[r2SCAN] monoclinic GaNi2La3 in No. 14: per-atom electron population of the occupied Ga(4s) states = 1.2, occupied Ga 4s band center relative to the Fermi level = -6.35 eV, per-atom electron population of the occupied Ga(4p) states = 2.3, occupied Ga 4p band center relative to the Fermi level = -1.72 eV
[r2SCAN] tetragonal SnGa3Au4Ca2 in No. 115: unscreened free-carrier plasma energy ħω_p = 5.49 eV, minimum unscreened plasma energy over polarizations = 3.87 eV, lowest plasmon energy = 12.07 eV, localized surface plasmon resonance quality factor −ε_1/ε_2 at 633 nm = 0.78, solar absorptance α_s (opaque) = 30 %, visible light transmission (VLT) through a 10 nm film = 30 %
[r2SCAN] hexagonal Sn2PtIrMg4 in No. 187: Ir 5d partial density of states at the Fermi level per eV per Ir atom = 0.24, Pt 5d partial density of states at the Fermi level per eV per Pt atom = 0.11, Sn 5s partial density of states at the Fermi level per eV per Sn atom = 0.027, Sn 5p partial density of states at the Fermi level per eV per Sn atom = 0.27
[GFN1-xTB (tight binding)] rhombohedral Al4InPAs4 in No. 160, +1.5% axial strain in the [0001] direction: strain energy E_s = 1.416 meV per atom, uniaxial normal stress (compression negative) = 1.350 GPa
[r2SCAN+rVV10] tetragonal potassium tetrachloropalladate(II) in No. 123: V_zz at the K nucleus = 0.36 ×10²¹ V/m², potassium electric field gradient (EFG) asymmetry parameter = 0.60, absolute value of eQV_zz/h at the potassium nucleus = 0.522 MHz, highest NQR transition frequency for K = 0.276 MHz, V_zz at the Cl nucleus = 17.5 ×10²¹ V/m², chlorine electric field gradient (EFG) asymmetry parameter = 0.10
[r2SCAN+U shifted to the HSE06 gap] TlNi(BO3)2 in R-3: refractive index for 589 nm light polarised normal to the c axis = 3.13, n_c(589 nm) = 2.44
[r2SCAN] Ba15SrCa4 in P4/mmm, (115) surface, ending in Ba15SrCa4 over Ba15SrCa4: outward displacement of the outermost Sr atoms relative to the slab centre = 0.20 Å
[r2SCAN] orthorhombic Ga3HfY in No. 63: plasma frequency = 3.44 eV, v_F,rms = 4.95 ×10⁵ m/s, ρ·λ = 21.3 ×10⁻¹⁶ Ω m², smallest intraband plasma frequency = 2.05 eV, ω_p,max = 4.42 eV, ρ_0λ along the best axis = 12.8 ×10⁻¹⁶ Ω m²
[r2SCAN] orthorhombic Al5Ru6As in No. 71: per-atom electron population of the occupied As(4p) states = 3.2, occupied As 4p band center relative to the Fermi level = -5.41 eV
[r2SCAN] Co2HfGa in Fm-3m: lightness in the CIE L*a*b* color space = 73, CIELAB red-green coordinate a* = 2, CIELAB b* = -3, chroma in the CIE L*a*b* colour space = 4
[r2SCAN] trigonal Zn2Cu2MgLa in No. 164: Bader partial charge averaged over La sites = 1.48 e, Bader partial charge averaged over Mg sites = 1.55 e, Bader partial charge averaged over Cu sites = -0.90 e, Bader partial charge averaged over Zn sites = -0.62 e
[r2SCAN+rVV10] Cs2CuBr3Cl in Immm: ΔE_f = -1.4 eV/atom
[r2SCAN] Ca2Pd6Sn in P-3m1: lightness in the CIE L*a*b* color space = 79, CIELAB red-green coordinate a* = 2, CIELAB b* = 2, chroma in the CIE L*a*b* colour space = 3
[r2SCAN] cubic FeWSi in No. 216: phonon band center = 273 cm-1, Debye temperature θ_D from the average phonon frequency = 523 K, width of the widest forbidden frequency range between phonon bands = 56 cm-1, zero-point vibrational energy = 50.7 meV per atom, mass-specific isochoric heat capacity at 298 K = 0.239 J/(g K)
[N12] orthorhombic Co5Si in No. 38: calculated bandgap = 0.0 eV
[r2SCAN] cubic RuTeSe in No. 198: shortest Ru–Se distance = 2.55 Å, shortest Ru–Te distance = 2.61 Å
[r2SCAN with HSE06 band edges] crystalline Ta3Zr on amorphous ZrO2 (remark: a learned potential made the glass; doubtful): hole barrier height = 4.191 eV
[r2SCAN] Mg2Si in Fm-3m, (110) surface, ending in half a plane of Mg2Si over Mg2Si, from the bulk band edges: E_vac − E_VBM = 3.8 eV
[LDA] trigonal Mo6B2Ge in No. 149: ΔE_f = 0.2 eV/atom
[r2SCAN] ScO2 in C2/m: ΔE_f = -3.1 eV/atom
[r2SCAN+rVV10] rhombohedral NpY3Cs4Se8 in No. 166: valence band effective density of states N_v at 300 K = 4.7e+19 per cm³, separation of the two highest valence bands in the VBM spin channel = 0.00 eV, energy distance to the opposite-spin VBM = 1.32 eV
[r2SCAN] rhombohedral PbNa3K2 in No. 166: shortest Na–Pb distance = 3.44 Å, shortest K–Na distance = 3.92 Å
[r2SCAN+rVV10] orthorhombic NiGeS in No. 31: ΔE_f = -0.4 eV/atom
[r2SCAN] W2Ru3Ir3 in Pm: elastic tensor component C11 = 679 GPa, elastic tensor component C12 = 191 GPa, elastic tensor component C13 = 201 GPa, elastic tensor component C22 = 739 GPa, elastic tensor component C23 = 200 GPa, elastic tensor component C33 = 660 GPa